Simulation summary

Task: estimate the r2SCAN result for a (001) slab of Nb1 O4 V1 (C2/m, #12) (12.5 Å film).
Answer: largest on-site spin moment 1.553 Bohr magnetons

Task: estimate the HSE06 result for Ba2MnP2O8 (C2/m) (+0.8% biaxial strain in the (001) plane).
Answer: largest on-site spin moment 4.363 Bohr magnetons, strain energy 0.930 meV atom⁻¹ and ⟨σ_∥⟩ (tension positive) 1.108 GPa

Task: estimate the HSE06 result for Cl6 Mn1 Na2 Zn1 (R3, #146) (on the lattice of Na2CdMnCl6).
Answer: largest on-site spin moment 4.577 Bohr magnetons

Task: estimate the SCAN+rVV10 result for Fe1 K3 O4 (I4/mmm, #139).
Answer: largest on-site spin moment 2.994 Bohr magnetons

Q: What does HSE06 give for CsVMo2O8 (P-3m1)?
A: The largest on-site spin moment is 1.792 Bohr magnetons.

Q: What does rVV10 give for a 2D slab of Cl1 Cr2 I1 Se2 (Pmm2, #25) (1 layer)?
A: The largest on-site spin moment is 2.905 Bohr magnetons.

Task: estimate the HSE06 result for Mn substituting for B in BN (F-43m) (1 in 27) (remark: doubtful: differences from other cells or methods may come from unequal k-meshes, smearings or other settings).
Answer: largest on-site spin moment 3.522 Bohr magnetons